Calculated properties

When ZnMnPN3 (space group Cc) is calculated with r²SCAN+rVV10, the cell volume V (24 atoms) is 256.8 Å³.
We ran r2SCAN meta-GGA on KBr₂F (space group Pmc2₁) and found that its cell volume V (Z = 2) is 226.3 Å³ and its volume per atom is 28.29 Å³.
When C₂Cl₄F₂ (space group P2₁/c) is calculated with rev-vdW-DF2, the cell volume V (16 atoms) is 316.6 Å³ and the volume per atom is 19.79 Å³.
We ran r2SCAN meta-GGA on Os₄B₅ (space group P6₃/mmc) and found that its cell volume V is 178.4 Å³ and its number of formula units Z is 2.
We ran HSE06 hybrid DFT on beta-silver(I) iodide and found that its cell volume V is 145.1 Å³, its number of formula units Z is 2 and its volume per atom is 36.27 Å³.
We ran PET-OMat-S (machine-learned potential) on cubic boron arsenide (space group F-43m) and found that its cell volume V (8 atoms) is 111.8 Å³.
When copper aluminum telluride (space group Pmn2₁) is calculated with MACE-MPA-0 (machine-learned potential), the cell volume V (Z = 2) is 226.4 Å³.
When La₄MgMo₂O₁₂ (space group R-3) is calculated with r²SCAN+U, the cell volume V (hexagonal axes, Z = 3) is 718.8 Å³.
We ran DFT (PBEsol) on tetragonal perovskite BTO and found that its cell volume V is 64.09 Å³ and its number of atoms in the cell is 5.
When Zr₅Al (space group Cmmm) is calculated with r2SCAN meta-GGA, the cell volume V (Z = 2) is 262.1 Å³ and the volume per atom is 21.84 Å³.
We ran r2SCAN meta-GGA on SrInGaO4 (space group Imma) and found that its cell volume V is 385.5 Å³ and its number of atoms in the cell is 28.
When Na₂CdCl₄ (space group Imma) is calculated with r2SCAN meta-GGA, the cell volume V is 731.4 Å³ and the number of atoms in the cell is 28.
We ran DFT (PBEsol) on Zr₂Ti₂Fe₂As₃ (space group Amm2) and found that its cell volume V (Z = 2) is 269.7 Å³.
We ran r2SCAN meta-GGA on La2Rh4AgSn3 (space group P-4m2) and found that its cell volume V (10 atoms) is 214.5 Å³.
We ran DFT (PBEsol) on VRhSn (space group F-43m) and found that its cell volume V is 214.0 Å³ and its number of formula units Z is 4.
When thallium arsenic selenide (space group R3m) is calculated with rev-vdW-DF2, the cell volume V (hexagonal axes, Z = 3) is 614.7 Å³ and the volume per atom is 29.27 Å³.
When Na₂CuClBr₂ (space group P3m1) is calculated with DFT-LDA, the cell volume V (6 atoms) is 124.3 Å³ and the volume per atom is 20.72 Å³.
We ran r²SCAN+rVV10 on YNiGa (space group Pnma) and found that its cell volume V (Z = 4) is 211.3 Å³.
When Gd8AgGa7O24 (space group P-1) is calculated with r2SCAN meta-GGA, the cell volume V (40 atoms) is 460.0 Å³.
When Mg₃ZnS₃Te (space group R3m) is calculated with PBEsol+U, the cell volume V (hexagonal axes) is 572.2 Å³ and the number of atoms in the cell is 24.
We ran r²SCAN+rVV10 on VZn₆ (space group R-3) and found that its cell volume V (hexagonal axes) is 298.0 Å³ and its number of formula units Z is 3.
We ran DFT (PBEsol) on Ca₄AgGeN₂ (space group Amm2) and found that its cell volume V is 315.4 Å³, its number of formula units Z is 2 and its volume per atom is 19.71 Å³.
We ran r2SCAN meta-GGA on La3InS6 (space group P21212) and found that its cell volume V (Z = 4) is 974.4 Å³ and its volume per atom is 24.36 Å³.
When Nd₅Cu₅O₁₃ (space group P2/m) is calculated with r2SCAN meta-GGA, the cell volume V (23 atoms) is 269.3 Å³.
When PtAu₅ (space group P-62m) is calculated with DFT (PBEsol) (remark: doubtful), the cell volume V is 99.90 Å³, the number of atoms in the cell is 6 and the volume per atom is 16.65 Å³.
We ran DFT (PBEsol) on Ti₂FePdSb₂ (space group I-42d) and found that its cell volume V (24 atoms) is 428.0 Å³.
When NaLaCu₂P₂ (space group P-3m1) is calculated with r2SCAN meta-GGA, the cell volume V (Z = 1) is 114.5 Å³ and the volume per atom is 19.08 Å³.
We ran HSE06+D3 on Sb₂SSeTe (space group P2₁/m) and found that its cell volume V (Z = 2) is 292.1 Å³.
When Li₄CdN₂ (space group R-3m) is calculated with r2SCAN meta-GGA, the cell volume V (hexagonal axes, 21 atoms) is 229.8 Å³ and the volume per atom is 10.94 Å³.
We ran r²SCAN+rVV10 on CsTe₃Se (space group P-1) and found that its cell volume V is 390.7 Å³ and its number of atoms in the cell is 10.
When TiNi₃Ge₂ (space group P6₃/mmc) is calculated with DFT (PBEsol), the cell volume V is 149.3 Å³ and the number of atoms in the cell is 12.
When LiCu₉Zn₇Al₂ (space group R3m) is calculated with r2SCAN meta-GGA, the cell volume V (hexagonal axes) is 715.9 Å³, the number of atoms in the cell is 57 and the volume per atom is 12.56 Å³.